DFT results

crystal, space group, theory, result
LiAgAt₂, P3m1, r²SCAN shifted to the HSE06 gap with spin–orbit coupling, long-wavelength refractive index 2.19; high-frequency dielectric constant ε∞ 4.81; optical constant n at 589 nm 2.36; long-wavelength Δn 0.014; birefringence at 589 nm 0.007; direct absorption edge (α = 1 μm⁻¹) 1.65 eV
CdP2O6, Pbca, r²SCAN shifted to the HSE06 gap, long-wavelength refractive index 1.63; high-frequency dielectric constant ε∞ 2.65; optical constant n at 589 nm 1.64; long-wavelength Δn 0.018; birefringence at 589 nm 0.019; Abbe number Vd 73